## dolomite-type BaTi(BO3)2 (R-3)
HSE results
theoretical smallest direct band-gap energy Eg,dir: 4.37 eV
crystal density: 4.16 g/cc

## Mn2BaO5 (R-3m)
r2SCAN+U results
theoretical smallest direct band-gap energy Eg,dir: 1.75 eV

## CdTl2O2 (I4/mmm)
HSE results
theoretical smallest direct band-gap energy Eg,dir: 1.13 eV
crystal density: 8.17 g/cc

## NbAg3Se4 (P-43m)
HSE results
theoretical smallest direct band-gap energy Eg,dir: 2.57 eV

## YAsO4 (P4/nbm)
r²SCAN results
theoretical smallest direct band-gap energy Eg,dir: 4.17 eV

## Bi2Zn5S8 (P-4m2)
HSE results
theoretical smallest direct band-gap energy Eg,dir: 1.11 eV

## Ag3K3P2 (R-3m)
HSE results
theoretical smallest direct band-gap energy Eg,dir: 1.80 eV

## Cd2OF2 (P-4m2)
HSE results
theoretical smallest direct band-gap energy Eg,dir: 1.98 eV

## InMgF3 (Pm-3m)
HSE results
theoretical smallest direct band-gap energy Eg,dir: 4.05 eV

## FeOF (Pna2_1)
HSE results
theoretical smallest direct band-gap energy Eg,dir: 3.65 eV

## VKP2S7 (C2)
r²SCAN results
theoretical smallest direct band-gap energy Eg,dir: 0.88 eV

## Zn3Rb2O4 (Ibam)
HSE results
theoretical smallest direct band-gap energy Eg,dir: 3.51 eV

## HgPtRb2 (Fm-3m)
HSE results
theoretical smallest direct band-gap energy Eg,dir: 0.71 eV

## KNiO2 (C2/m)
r2SCAN+U+rVV10 results
theoretical smallest direct band-gap energy Eg,dir: 1.12 eV

## half-Heusler SnRhTa
HSE results
theoretical smallest direct band-gap energy Eg,dir: 2.09 eV

## MgK2GeS4 (I-4)
HSE results
theoretical smallest direct band-gap energy Eg,dir: 4.15 eV